Sc3PtSi3 (Pnma) was studied in r²SCAN, where its E_hull equals 0.0 meV per atom, its atomisation energy per atom equals 5.59 eV atom⁻¹, its total DOS at the Fermi energy equals 0.54 per eV per atom, its bare Sommerfeld coefficient equals 8.96 mJ/(mol K²), its density equals 5.71 g/cm3 and its formation enthalpy with spin-orbit coupling equals -1.053 eV atom⁻¹.